Simulation summary

crystal & theory & elastic stiffness coefficient c$_{33}$ [GPa] & elastic stiffness coefficient c$_{44}$ [GPa] & elastic stiffness coefficient c$_{66}$ [GPa] & lab value \\
\hline
CsCl-type MgAg & PBE+D3 & 94.1 & 59.0 & 59.0 & C44 48 GPa (B2, single crystal, 298 K) \\